| formula | symmetry | system | functional | remark | result | measured |
|---|---|---|---|---|---|---|
| hexagonal zinc vanadium oxide (Zn2V3O8) | No. 186 | - | r²SCAN+U and HSE06 | has imaginary modes | electronic part of the relative permittivity (εel) 5.22; optical index n 2.28; optical anisotropy Δn 0.436; reflectance in the transparent region below the gap 0.153; electronic dipole polarizability 19.1 Å³ per formula unit; largest ωLO among the polar modes 750 cm⁻¹ | - |
| KAl2(PO4)2F·4H2O | Pba2 | - | r²SCAN+rVV10 shifted to the HSE06 gap | - | refractive index extrapolated to infinite wavelength 1.53; electronic part of the relative permittivity (εel) 2.34; refractive index n (λ = 589 nm) 1.54; static electronic birefringence 0.011; 589 nm birefringence 0.011; V-number 95 | refractive index = 1.533 (orthorhombic, at 589 nm, greatest principal value) |
| Sc4Zn2InGa | R-3m | - | r2SCAN | - | closest Sc–Ga contact distance 2.82 Å; closest Sc–Zn contact distance 2.88 Å; closest Sc–In contact distance 2.97 Å | - |
| WMoS4 | P-6m2 | Re on W's site, in the growth that favours it most | r²SCAN+rVV10 with HSE06 band edges | - | ΔHf (EF = E_VBM + Eg/2) 0.68 eV | - |
| orthorhombic yttrium rhenium oxide (Y3ReO7) | No. 20 | - | r2SCAN | - | electron DOS effective mass 5.9 m_0; effective density of states for electrons at room temperature 3.6e+20 per cm³; energy offset of the next same-spin conduction band 0.63 eV; mh* 3.6 m_0; hole DOS mass mdh 4.0 m_0; effective valence band density of states (300 K) 2e+20 per cm³ | - |
| Y4RuSn | C2/c | - | r2SCAN | - | average QTAIM charge of Y 1.26 e; average QTAIM charge of Ru -2.64 e; average QTAIM charge of Sn -2.39 e | - |
| triclinic platinum gallium fluoride (PtGaF6) | No. 2 | - | r2SCAN | - | conduction-band effective mass at 7° from [01−1] 2.7 m_0; conduction-band effective mass at 4° from [011] 4.5 m_0; CB effective mass me* at 3° from the a* direction 34 m_0 | - |
| Sr2Ca | I4/mmm | - | HSE06 | doubtful | Fermi-surface average of vF 4.167 10⁵ m/s | - |